DFT results

Ta₂MnS₂Se₄ (space group P3m1), no spin by r2SCAN+rVV10 (remark: doubtful: it includes the strain energy of another functional's geometry) → energy referenced to the solution from a ferromagnetic initial guess 1211 meV per Mn atom